First-principles data

* HgZnS2 (Pm), neutral Zn-on-Hg antisite (site 3 of 3), 24-atom cell, from the pure elements: r²SCAN E_f -1.6 eV
* Cu-Au compound Cu₄Au (Immm, #71): r²SCAN R at λ = 450 nm 58 %, R at λ = 550 nm 65 %, R at λ = 633 nm 70 %, R at λ = 650 nm 71 %
* As₄S₃ (tetraarsenic trisulfide) (R3m, #160), temperature: 600, bands: hse06, carriers: holes, doping: 21: perturbation theory (r2SCAN) high-frequency dielectric constant ε_∞ used in the AMSET calculation 5.8
* LiCaBiF6 (P-31c): r2SCAN shifted to the HSE06 gap + spin-orbit coupling direct optical absorption onset E_onset at 1 μm⁻¹ 5.62 eV, computed excess of the optical onset over the energy gap 0.01 eV, direct optical absorption onset E_onset at 10 μm⁻¹ 5.67 eV, optical absorption coefficient for vertical transitions at a wavelength of 589 nm 0.00 per μm, ideal PCE at 0.5 μm absorber thickness (direct transitions only) 0.0 %
* indium gallium aluminum arsenide InGa₂AlAs₄ (Pmm2, #25), biaxially strained by +1.6% in the (001) plane: r²SCAN V/N 25 A^3/atom
* ordered Mg₀.₂₅Zn₀.₇₅Te (I4̄2m, #121): r2SCAN+rVV10 root-mean-square displacement of Mg along one axis at 298 K 0.128 Å, root-mean-square displacement of Zn along one axis at 298 K 0.127 Å, root-mean-square displacement of Te along one axis at 298 K 0.110 Å
* silver copper chromium oxide AgCu₃Cr₄O₁₂ (Im3̄, #204): HSE maximum absolute local magnetic moment on Cr (atomic-sphere integration) 2.13 μB, maximum absolute local magnetic moment on O (atomic-sphere integration) 0.23 μB, maximum absolute local magnetic moment on Cu (atomic-sphere integration) 0.15 μB
* Pt-Zn compound Pt₃Zn (P4/mmm, #123): HSE D(E) averaged from about 0.2 eV below to about 0.2 eV above E_F 0.534 states/eV per atom, avg. Fermi velocity v_F 6.864 10⁵ m/s
* MnO₂ (manganese dioxide) (Pbcn, #60): r²SCAN formation energy per atom -2.0 eV per atom [experiment: MnO2 (pyrolusite, P42/mnm): formation enthalpy = -520.03 kJ/mol (298 K)]
* cobalt tin arsenide CoSnAs (P2₁/c, #14): r²SCAN bare intraband plasma frequency ħω_p 3.22 eV, smallest principal Drude plasma energy ħω_p 2.40 eV, lowest volume plasmon energy E_p 17.47 eV, solar absorptance of an opaque sample 44 %, T_vis of a 10 nm film 18 %, bandwidth of hyperbolic dispersion 0.00 eV
* chalcopyrite AgAlSe2 (I-42d): r²SCAN (remark: without LO-TO splitting) highest Γ-point phonon frequency 360 cm⁻¹
* Hf6Os7Al16 (Fm-3m): r²SCAN minimum osmium–aluminum bond distance d_min 2.50 Å, minimum hafnium–aluminum bond distance d_min 2.90 Å
* nickel aluminum chromium oxide NiAlCrO₄ (P4₁22, #91): r2SCAN+U electric field gradient (EFG) V_zz at nickel nuclei -0.32 ×10²¹ V/m², asymmetry parameter of the electric field gradient at Ni 0.27, magnitude of C_Q(Ni) 1.24 MHz, highest Ni NQR frequency 0.627 MHz, electric field gradient (EFG) V_zz at aluminum nuclei -0.66 ×10²¹ V/m², asymmetry parameter of the electric field gradient at Al 0.89
* Pb₅S₂I₆ (C2/m, #12), freestanding sheet, 1L: r2SCAN+rVV10 energy of cleavage 0.3 J/m2
* Ag₃ScAs₂O₈ (C2/m, #12), biaxially strained by +0.8% in the (100) plane: r²SCAN electron band mass 0.38 m_0
* GaZnON (Pca2₁, #29), Ga(Zn): r2SCAN with HSE06 band edges (+/0) defect level above the top of the valence band 2.65 eV, (+/0) defect level below the bottom of the conduction band 0.03 eV
* a-HfO₂ with a largely disordered NiZr metal gate, with 4.5 interfacial O atoms per nm²: r2SCAN with HSE06 band edges (remark: a learned potential made the glass; doubtful) Schottky barrier to the valence band 4.327 eV
* potassium indium fluoride KIn₃F₄ (Pm, #6): PET-MAD-S 1.6 (machine-learned potential) highest Γ-point phonon frequency of the simulation cell 256.7 cm⁻¹
* Fe-Ni compound FeNi₃ (Pmmm, #47): r²SCAN magnetization 1.35 T, Fermi-level spin polarization -63 % [experiment: FeNi3 (Cu3Au type, Pm-3m): saturation magnetisation = 1.257 T (ordered, approximate)]
* RbCmSe₂ (R3̄m, #166): HSE computed bandgap energy 2.7 eV
* CaNi5As3 (Cmcm): r²SCAN ε″ (interband, 0.5 eV) 65, ε″ (interband, 0.75 eV) 42, ε″ (interband, 1 eV) 36, ε″ (interband, 1.25 eV) 29, ε″ (interband, 1.5 eV) 23, ε″ (interband, 2 eV) 18
* V₄OF₁₁ (P1, #1): r2SCAN+U formation energy per atom -3.1 eV per atom
* Fm-3m NaCl(100) on F-43m ZnS(100), fit 2: r2SCAN+rVV10 W_sep 0.508 J/m2, shortest interfacial contact distance 2.66 Å, interface dipole -1.26 eV
* BaAg2TiS4 (I222): r²SCAN E above hull 2 meV/atom, E_coh 4.30 eV per atom, mass per unit volume 4.54 g/cm³
* Sc3Au4 (I4/mmm): BLYP D(E) averaged from about 0.2 eV below to about 0.2 eV above E_F 0.922 states/eV per atom
* La-Ni-Sn compound LaNi₄Sn (Cmmm, #65): r²SCAN total DOS at the Fermi energy calculated with SOC 0.83 per eV per atom
* C2H4S2 (Pna21), at 3 GPa: rVV10 V/N 11 A^3/atom
* ordered TiGe₀.₅Si₁.₅ (C2, #5): DFT-LDA D(E) averaged from about 0.2 eV below to about 0.2 eV above E_F 0.380 states/eV per atom
* La2RuInC (P4/mmm): r²SCAN electric field gradient (EFG) V_zz at lanthanum nuclei -23.2 ×10²¹ V/m², asymmetry parameter of the electric field gradient at La 0.46, magnitude of C_Q(La) 115 MHz, highest La NQR frequency 24.2 MHz, electric field gradient (EFG) V_zz at ruthenium nuclei -25.3 ×10²¹ V/m², asymmetry parameter of the electric field gradient at Ru 0.00
* layered lithium niobite, (101̄1) face, terminated by half a layer of Li over Nb, from the bulk band edges: r²SCAN surface electron affinity 1.7 eV
* MgCrSe2 (P4/mmm), at 600 K: r²SCAN Λ_median of heat-carrying phonons 12 nm, κ-weighted median phonon speed 2.5 km s⁻¹, median heat-carrier lifetime 5.0 ps
* InOF(101) (Fddd)/SiB₃(010) (Imma) stack: r2SCAN+rVV10 with HSE06 band edges VBO (InOF − SiB₃) -2.18 eV, CBO (InOF − SiB₃) -1.22 eV